Within r2SCAN+rVV10, monoclinic thallium barium uranium selenide (Tl2Ba2USe6) [C2/m] is found to have an energy above hull of 81 meV/atom, a cohesive energy of 4.23 eV/atom, a density of 6.09 g/cm³ and a formation energy with spin-orbit coupling of -1.374 eV/atom. FrAsS3 [Immm] was studied in r2SCAN+rVV10, where its energy above hull equals 32 meV/atom, its density equals 4.12 g/cm³ and its formation energy with spin-orbit coupling equals -0.598 eV/atom. orthorhombic cesium silver chloride (CsAg2Cl3) [Immm] was studied in r2SCAN+rVV10, where its energy above hull equals 7 meV/atom, its cohesive energy equals 3.07 eV/atom and its density equals 4.58 g/cm³. Within r2SCAN+U, trigonal lithium magnesium tungsten fluoride (LiMgWF6) [P-31c] is found to have an energy above hull of 85 meV/atom and a density of 5.20 g/cm³. Within r2SCAN+U, cubic bismuth manganese oxide (BiMn3O8) [P4332] is found to have an energy above hull of 123 meV/atom, a density of 5.48 g/cm³ and a formation energy with spin-orbit coupling of -1.532 eV/atom. K4La3PuO8 [R-3m] was studied in r2SCAN+U, where its energy above hull equals 2 meV/atom and its density equals 5.36 g/cm³. monoclinic RbTiICl4 [C2/m] was studied in r2SCAN+rVV10, where its energy above hull equals 78 meV/atom, its cohesive energy equals 3.60 eV/atom, its density equals 2.73 g/cm³ and its formation energy with spin-orbit coupling equals -1.818 eV/atom. cubic Cu3Co3Te2O12 [I213] was studied in r2SCAN+U, where its energy above hull equals 18 meV/atom, its density equals 6.13 g/cm³ and its formation energy with spin-orbit coupling equals -1.119 eV/atom. Fr2KGa3F12 [R-3m] was studied in r2SCAN, where its energy above hull equals 0.0 meV/atom, its density equals 5.12 g/cm³ and its formation energy with spin-orbit coupling equals -3.021 eV/atom. Within r2SCAN+rVV10, BaSr2As4 [Fdd2] is found to have an energy above hull of 12 meV/atom, a cohesive energy of 3.79 eV/atom and a density of 4.87 g/cm³. Within r2SCAN, orthorhombic ordered Hg0.5Zn0.5S [Pmc21] is found to have an energy above hull of 29 meV/atom, a cohesive energy of 2.54 eV/atom, a density of 6.08 g/cm³ and a formation energy with spin-orbit coupling of -0.590 eV/atom. monoclinic potassium calcium ruthenium oxide (K3Ca2RuO6) [C2/m] was studied in r2SCAN, where its energy above hull equals 0.0 meV/atom, its cohesive energy equals 4.59 eV/atom and its density equals 3.74 g/cm³.